Computed values

RbCrH2F6 in #15 / hybrid DFT (HSE06) / largest sphere-integrated Cr moment magnitude: 2.40 μB
Cs3TlCr2Br9 in #164 / hybrid DFT (HSE06) / largest sphere-integrated Cr moment magnitude: 3.32 μB
NaMnAlF6 in P-31c / hybrid DFT (HSE06) / largest sphere-integrated Mn moment magnitude: 4.34 μB
Sc3MoO6 in #148 / hybrid DFT (HSE06) / largest sphere-integrated Mo moment magnitude: 1.71 μB
Bi2FeGaO6 in #1 / hybrid DFT (HSE06) / largest sphere-integrated Fe moment magnitude: 3.81 μB / largest sphere-integrated O moment magnitude: 0.22 μB
Cs2TlVOF5 in #107 / hybrid DFT (HSE06) / largest sphere-integrated V moment magnitude: 0.74 μB
InAlVF6 in P312 / hybrid DFT (HSE06) / largest sphere-integrated V moment magnitude: 2.29 μB
Sc(O2)(PO4) in #14 / hybrid DFT (HSE06) / largest sphere-integrated O moment magnitude: 0.56 μB
VIBr3 in #31 / hybrid DFT (HSE06) / largest sphere-integrated V moment magnitude: 1.01 μB
BaZnWF7 in #14 / hybrid DFT (HSE06) / largest sphere-integrated W moment magnitude: 1.46 μB
TlSr2YCu2O7 in #123 / hybrid DFT (HSE06) / largest sphere-integrated Cu moment magnitude: 0.67 μB
NaCrP2O7 in #14 / hybrid DFT (HSE06) / largest sphere-integrated Cr moment magnitude: 2.43 μB
Mn3In2Cl8 in #12 / hybrid DFT (HSE06) / largest sphere-integrated Mn moment magnitude: 4.49 μB
Li3Ni2TiO6 in #12 / hybrid DFT (HSE06) / largest sphere-integrated Ni moment magnitude: 1.45 μB / largest sphere-integrated O moment magnitude: 0.18 μB
K2RaMnV2O8 in P-3m1 / hybrid DFT (HSE06) / largest sphere-integrated Mn moment magnitude: 4.25 μB
Ra2OsO5(OH) in #8 / hybrid DFT (HSE06) / largest sphere-integrated Os moment magnitude: 0.38 μB / largest sphere-integrated O moment magnitude: 0.11 μB